DFT results

Calculations on the AlGaN2(10-10)/Ni2Ga3 interface with r2SCAN with HSE06 band edges (remark: this method failed its lab check) yield an electron barrier of 2.03 eV and a hole barrier of 2.16 eV. Calculations on Cu1 Ir3 La2 Si4 in P-4m2, tetragonal with r2SCAN yield a wavelength (dip in reflectance) of 410 nm and a reflectance (dip in reflectance) of 34 %.